Within DFT-HSE06, KHo(CO<sub>3</sub>)<sub>2</sub> (C2/c, no. 15) (remark: 4f levels left out) is found to have a computed energy gap of 6.28 eV.
Fe<sub>5</sub>GeB<sub>2</sub> (I4/mcm, no. 140) was studied in DFT-r2SCAN, where its formation energy per atom equals -0.16 eV per atom.
Within r2SCAN+D3(BJ), AgBC<sub>4</sub>PN<sub>3</sub> (R3m, no. 160) (uniaxial strain ∥ [11-20]: +2.4%, transverse dimensions constant) (remark: doubtful) is found to have a directionally averaged hole effective mass (harmonic mean) of 2.386 m₀.
Within DFT-r2SCAN, SrRhAs (P2<sub>1</sub>3, no. 198) is found to have a shear modulus G of 20.0 GPa, a Young's modulus of 55.6 GPa, a Poisson's ratio ν of 0.39, a mass per unit volume of 6.34 g/cm^3, a modulus of hydrostatic compression of 82.8 GPa and a universal anisotropy index (5G_V/G<sub>R</sub> + K<sub>V</sub>/K<sub>R</sub> − 6) of 1.9.
Free holes in LaAg<sub>5</sub>F<sub>8</sub> (I-4m2, no. 119) was studied in HSE06 + spin-orbit coupling (remark: The holes are so heavy that they may hop rather than move in bands, which the calculation assumes), where its thermoelectric power at 300 K and a carrier density of 1e+18 cm⁻³ equals 765 uV/K, its thermoelectric power at 300 K and a carrier density of 1e+19 cm⁻³ equals 566 uV/K, its thermoelectric power at 300 K and a carrier density of 1e+20 cm⁻³ equals 368 uV/K and its thermoelectric power at 300 K and a carrier density of 1e+21 cm⁻³ equals 168 uV/K.
Within r2SCAN+rVV10 shifted to the HSE06 gap, C<sub>20</sub>H<sub>14</sub>F<sub>4</sub>I<sub>2</sub>N<sub>4</sub>O<sub>2</sub> (P-1, no. 2) is found to have a photon energy at which the direct absorption coefficient reaches 1 μm⁻¹ of 4.49 eV, a computed absorption edge offset above E<sub>g</sub> of 0.25 eV, a photon energy at which the direct absorption coefficient reaches 10 μm⁻¹ of 4.82 eV, an α at 589 nm (direct transitions only) of 0.00 per μm and an ideal solar cell efficiency for a 0.5 μm thick absorber with direct absorption only of 0.0 %.
CdSnSb<sub>2</sub> (I-42d, no. 122) (+2.4% (100) biaxial strain) was studied in SG4 (remark: doubtful: differences from other cells or methods may come from unequal k-meshes, smearings or other settings; without LO-TO splitting), where its top zone-centre optical mode equals 175 1/cm.
elemental nitrogen (N) (P6<sub>3</sub>/mmc, no. 194) (-1% (0001) biaxial strain) was studied in DFT (LDA), where its average volume per atom equals 17.3 Å³/atom.
Na<sub>2</sub>U<sub>2</sub>ZrS<sub>6</sub> (C2/m, no. 12) was studied in DFT-r2SCAN, where its net spin moment equals 0.55 μ_B/atom.
Within DFT-r2SCAN, AgAl<sub>3</sub> (P2/c, no. 13) is found to have a width of the energy range where the principal components of Re ε differ in sign of 0.00 eV and a mean imaginary dielectric constant ε₂ due to interband transitions at wavelengths of 800 to 2500 nm of 63.
Within DFT-r2SCAN, Ba<sub>2</sub>Ni<sub>3</sub>CuSi<sub>2</sub> (P3m1, no. 156) is found to have a C<sub>11</sub> of 168 GPa, a C<sub>12</sub> of 61.5 GPa, a C<sub>13</sub> of 30.7 GPa, a C<sub>33</sub> of 124 GPa, a C<sub>44</sub> of 12.9 GPa and a C<sub>14</sub> of -0.2 GPa.
calcium magnesium disilicate diopside was studied in SCAN, where its compression modulus equals 117 GPa. Experimentally, it has a bulk modulus of 113 GPa (clinopyroxene, 298 K, adiabatic).
Within DFT-r2SCAN, Ni<sub>2</sub>Pd<sub>8</sub>Cu (C2/m, no. 12) is found to have a Ni 3d contribution to N(E<sub>F</sub>) in states per eV per Ni atom of 0.71, a Pd 4d contribution to N(E<sub>F</sub>) in states per eV per Pd atom of 0.67 and a Cu 3d contribution to N(E<sub>F</sub>) in states per eV per Cu atom of 0.22.
Ga<sub>5</sub>P<sub>3</sub>As<sub>2</sub> (C2, no. 5) was studied in DFT (LDA), where its average volume per atom equals 20.7 Å³/atom.
Within PBEsol+DMFT at 600 K with a fixed double counting, FeGa (R-3m) is found to have a proportion of states on the magnetic ions at the poorer edge of the DMFT band gap, defined as 0 if the gap is absent or set by a broad band of 0.00 %.
Within DFT-PBEsol, BaCuSi<sub>2</sub>P<sub>3</sub> (P2<sub>1</sub>/m, no. 11) (remark: doubtful: the gap is so narrow that the bands may be inverted) is found to have a directionally averaged hole effective mass (harmonic mean) of 0.592 m₀.
WCuAl (Imma, no. 74) was studied in DFT-PBEsol, where its lowest Γ-point phonon frequency excluding acoustic modes (imaginary reported as negative) equals 109.1 1/cm, its EPC constant λ equals 0.258 and its average distance an electron travels between collisions at 300 K equals 7.643 nm.
C<sub>4</sub>H<sub>8</sub>N<sub>2</sub>O<sub>3</sub> (P2<sub>1</sub>, no. 4) (pressurized to 1 GPa) was studied in HSE06+BSE, where its binding energy E<sub>b</sub> of the lowest-energy direct exciton equals 2.809 eV, its photon energy of the first optically allowed exciton resonance equals 5.201 eV and its refractive index at 589 nm including excitonic effects equals 1.729.
Ti<sub>3</sub>IrC (Imma, no. 74) was studied in DFT-r2SCAN, where its 3d-projected electron count per Ti site in the occupied bands equals 2.8, its centroid of the occupied Ti 3d PDOS (E<sub>F</sub> = 0) equals -2.16 eV, its 5d-projected electron count per Ir site in the occupied bands equals 7.9, its centroid of the occupied Ir 5d PDOS (E<sub>F</sub> = 0) equals -2.87 eV, its 2p-projected electron count per C site in the occupied bands equals 3.5 and its centroid of the occupied C 2p PDOS (E<sub>F</sub> = 0) equals -3.35 eV.
Within DFT-HSE06, Rb<sub>2</sub>K<sub>2</sub>OAt<sub>2</sub> (I4/mmm, no. 139) is found to have a computed energy gap of 2.02 eV.
Within DFT-r2SCAN, Ni<sub>3</sub>ZnO<sub>7</sub> (R-3, no. 148) (+2% (0001) biaxial strain) is found to have a directionally averaged hole effective mass (harmonic mean) of 5.290 m₀, a ΔE vs. the undeformed cell of 8.854 meV atom⁻¹ and a mean in-plane stress σ<sub>∥</sub> (positive = tensile) of 7.160 GPa.
Within DFT-r2SCAN, AgInO(SeO<sub>4</sub>) (C2/c, no. 15) (remark: has imaginary modes) is found to have an optical dielectric constant of 3.75, an optical index n of 1.94, a linear birefringence of 0.073, a sub-gap reflectivity R of 0.102, an electronic part of the polarisability (α<sub>el</sub>) of 12.9 Å³ per formula unit and a maximum polar-mode LO frequency ω<sub>LO</sub> of 885 1/cm.
Within HSE06+BSE, HfTiGe<sub>2</sub>O<sub>8</sub> (I-4, no. 82) is found to have a binding energy E<sub>b</sub> of the lowest-energy direct exciton of 0.786 eV, a photon energy of the first optically allowed exciton resonance of 3.547 eV, an optical reflectivity at a wavelength of 589 nm of 15.22 % and a n at 589 nm of 2.279.
Within r2SCAN0, Reuss's bound, as under hydrostatic pressure, gadolinium ferroborate (GdFe<sub>3</sub>(BO<sub>3</sub>)<sub>4</sub>) (R32, no. 155) is found to have a compression modulus of 185 GPa.